Computed values

## LiAsO$_3$ (lithium metaarsenate) in C2/c
r²SCAN + spin-orbit coupling results
hole-band spin splitting: 0.00 meV
linear spin-splitting coefficient for holes: 0.00 eV Å
conduction-band spin splitting: 0.00 meV
spin-splitting coefficient α for conduction electrons: 0.00 eV Å

## AgCaF$_6$Tl in P4$_2$nm
r²SCAN + spin-orbit coupling results
hole-band spin splitting: 6 meV
conduction-band spin splitting: 0.00 meV

## GaO$_3$Sc in C2/c
r²SCAN + spin-orbit coupling results
hole-band spin splitting: 0.00 meV
linear spin-splitting coefficient for holes: 0.00 eV Å
conduction-band spin splitting: 0.00 meV
spin-splitting coefficient α for conduction electrons: 0.00 eV Å

## Rb2LaAcSe4 in P2/m
r²SCAN + spin-orbit coupling results
hole-band spin splitting: 0.00 meV
linear spin-splitting coefficient for holes: 0.00 eV Å
conduction-band spin splitting: 0.00 meV
spin-splitting coefficient α for conduction electrons: 0.00 eV Å

## haidingerite (CaHAsO$_4$·H$_2$O)
r²SCAN + spin-orbit coupling results
hole-band spin splitting: 0.00 meV
linear spin-splitting coefficient for holes: 0.00 eV Å
conduction-band spin splitting: 0.00 meV
spin-splitting coefficient α for conduction electrons: 0.00 eV Å

## Bi$_2$K$_8$Te in Immm
r²SCAN + spin-orbit coupling results
hole-band spin splitting: 0.00 meV
linear spin-splitting coefficient for holes: 0.00 eV Å
conduction-band spin splitting: 0.00 meV
spin-splitting coefficient α for conduction electrons: 0.00 eV Å

## F$_9$K$_5$Th in Cmc2$_1$
r²SCAN + spin-orbit coupling results
hole-band spin splitting: 6 meV
conduction-band spin splitting: 0.00 meV

## NaVWO6 in Cm
r²SCAN + spin-orbit coupling results
hole-band spin splitting: 11 meV
conduction-band spin splitting: 20 meV

## AgBO$_4$Zn$_2$ in I$\bar{4}$2m
r²SCAN + spin-orbit coupling results
hole-band spin splitting: 37 meV
conduction-band spin splitting: 0.00 meV

## MgWO$_4$ (magnesium tungsten oxide) in I4$_1$/amd
r²SCAN + spin-orbit coupling results
hole-band spin splitting: 0.00 meV
linear spin-splitting coefficient for holes: 0.00 eV Å
conduction-band spin splitting: 0.00 meV
spin-splitting coefficient α for conduction electrons: 0.00 eV Å

## AuO$_2$Y in P6$_3$/mmc
r²SCAN + spin-orbit coupling results
hole-band spin splitting: 0.00 meV
linear spin-splitting coefficient for holes: 0.00 eV Å
conduction-band spin splitting: 0.00 meV
spin-splitting coefficient α for conduction electrons: 0.00 eV Å

## Ba$_4$I$_4$Si in C2/m
r²SCAN + spin-orbit coupling results
hole-band spin splitting: 0.00 meV
linear spin-splitting coefficient for holes: 0.00 eV Å
conduction-band spin splitting: 0.00 meV
spin-splitting coefficient α for conduction electrons: 0.00 eV Å

## Sr2PtO3 in Immm
r²SCAN + spin-orbit coupling results
hole-band spin splitting: 0.00 meV
linear spin-splitting coefficient for holes: 0.00 eV Å
conduction-band spin splitting: 0.00 meV
spin-splitting coefficient α for conduction electrons: 0.00 eV Å

## CeK$_2$Pd$_3$S$_6$ in Fmmm
r²SCAN + spin-orbit coupling results
hole-band spin splitting: 0.00 meV
linear spin-splitting coefficient for holes: 0.00 eV Å
conduction-band spin splitting: 0.00 meV
spin-splitting coefficient α for conduction electrons: 0.00 eV Å

## Ag$_4$GeO$_5$ in I4
r²SCAN + spin-orbit coupling results
hole-band spin splitting: 41 meV
conduction-band spin splitting: 0.00 meV
spin-splitting coefficient α for conduction electrons: 0.14 eV Å

## Rb2CaP4O12 in I-4
r²SCAN + spin-orbit coupling results
hole-band spin splitting: 10 meV
conduction-band spin splitting: 0.00 meV

## Pb2Pt3O8 in C2/m
r²SCAN + spin-orbit coupling results
hole-band spin splitting: 0.00 meV
linear spin-splitting coefficient for holes: 0.00 eV Å
conduction-band spin splitting: 0.00 meV
spin-splitting coefficient α for conduction electrons: 0.00 eV Å

## Cl$_3$InSn in R3c
r²SCAN + spin-orbit coupling results
hole-band spin splitting: 9 meV
conduction-band spin splitting: 40 meV

## AgNbO3 in R3c
r²SCAN + spin-orbit coupling results
hole-band spin splitting: 51 meV
conduction-band spin splitting: 0.00 meV
spin-splitting coefficient α for conduction electrons: 0.08 eV Å

## Na2UO4 in Cmmm
r²SCAN + spin-orbit coupling results
hole-band spin splitting: 0.00 meV
linear spin-splitting coefficient for holes: 0.00 eV Å
conduction-band spin splitting: 0.00 meV
spin-splitting coefficient α for conduction electrons: 0.00 eV Å

## C14H10CdN12S2 in P21/c
r²SCAN + spin-orbit coupling results
hole-band spin splitting: 0.00 meV
linear spin-splitting coefficient for holes: 0.00 eV Å
conduction-band spin splitting: 0.00 meV
spin-splitting coefficient α for conduction electrons: 0.00 eV Å

## Ag$_2$As$_2$CaSr in P$\bar{3}$m1
r²SCAN + spin-orbit coupling results
hole-band spin splitting: 0.00 meV
linear spin-splitting coefficient for holes: 0.00 eV Å
conduction-band spin splitting: 0.00 meV
spin-splitting coefficient α for conduction electrons: 0.00 eV Å

## BaCaSe2 in R3m
r²SCAN + spin-orbit coupling results
hole-band spin splitting: 0.00 meV
conduction-band spin splitting: 0.00 meV

## BSe (boron monoselenide) in Fmm2
r²SCAN + spin-orbit coupling results
hole-band spin splitting: 0.00 meV
conduction-band spin splitting: 0.00 meV